Computed values

ordered Mg0.25Zn0.75Se (No. 121), P-on-Se substitution / r2SCAN, against HSE06's band edges / ionisation energy of the defect's deepest level with respect to the closer band edge 0.92 eV / EA − EV for P 0.92 eV